Calculated properties

CsTlVCl6 (C2) by r2SCAN+U+rVV10 -> magnetisation 0.041 T